Computed values

When wakefieldite (O$_4$VY) is calculated with r2SCAN, of the electrons alone, at long wavelengths, the birefringence Δn is 0.187 and the index of refraction is 1.994. Experiment gives it a size of the birefringence of 0.2225 (single crystal, at 633 nm, 298 K) and a refractive index of 2.1 (tetragonal, single crystal, average index). We ran r2SCAN on P$_2$Ti (space group C2/m, No. 12) and found that its formation energy per atom is -0.70 eV per atom. We ran r2SCAN+rVV10 on chalcopyrite InLiSe$_2$ (space group I-42d, No. 122) and found that its mass density is 4.49 g cm⁻³ and its crystal binding energy relative to isolated atoms is 3.44 eV per atom. Experiment gives InLiSe2 (orthorhombic, Pna21) a density of 4.47 g/cm³. We ran r2SCAN on Lu3B2N4 (space group Immm) and found that its mass density is 9.99 g cm⁻³, its decomposition energy ΔE$_d$ (compound minus competing phases) is 127 meV/atom, its crystal binding energy relative to isolated atoms is 6.54 eV per atom and its DOS at E$_F$ is 0.08 per eV per atom. When CLa$_3$Y$_2$ (space group P6$_3$/mmc, No. 194) is calculated with r2SCAN, the mass density is 5.54 g cm⁻³, the crystal binding energy relative to isolated atoms is 4.79 eV per atom and the DOS at E$_F$ is 0.87 per eV per atom. When BrCdCl (space group Pnma, No. 62) is calculated with r2SCAN, the formation energy per atom is -1.20 eV per atom. When Ga2SeS (space group R3m) is calculated with PBE+D3(BJ), the calculated E$_{gap}$ is 1.14 eV. When Be$_2$Cl$_3$H (space group C2, No. 5) is calculated with r2SCAN+rVV10, the atomic volume is 18.3 Å³/atom. We ran PBE on the Cu (100) twist boundary (Σ = 5) containing both B and Y solutes and found that its grain boundary formation energy is -0.681 J/m^2, its solute segregation energy is -1.45 eV per solute, its weakest-bound solute segregation energy is -1.27 eV and its expansion normal to the grain boundary is 1.14 Å. When Bi$_2$O$_4$Zn (space group I222, No. 23) is calculated with r2SCAN, the energy separation between the highest and second-highest valence bands at the VBM k-point is 0.24 eV, the closest approach in energy of the next band to the lowest conduction band in the vicinity of the CBM is 0.01 eV and the smallest separation ΔE$_{min}$ to the next band for near-edge hole states is 0.09 eV. When BiPo$_3$Sc (space group C2/m, No. 12) is calculated with r2SCAN+rVV10, the atomic volume is 34.9 Å³/atom. We ran LDA on SeTeW (space group P-6m2, No. 187) (remark: doubtful) and found that its total (electronic + ionic) dielectric constant is 15.8. When NaCl-type SbY is calculated with MS2, the DOS near E$_F$ (about ±0.2 eV) is 0.136 states/eV per atom. When O$_6$PtSi$_2$ (space group P-1, No. 2) is calculated with r2SCAN+rVV10, the bulk modulus is 80 GPa. We ran PBEsol on B2 YZn (space group Pm-3m, No. 221) (+1.5% uniaxial deformation along [001]) and found that its mass density is 5.846 g cm⁻³, its mean nearest-neighbor separation is 3.054 Å, its min. Y–1NN distance is 3.054 Å, its maximum first-shell bond length around yttrium is 3.054 Å and its average Poisson strain is -0.564 %. When α-OTi is calculated with PBE, the formation energy per atom is -2.51 eV per atom. Measurements on OTi (C2/m) find a formation enthalpy of -542.7 kJ/mol (monoclinic, 298 K).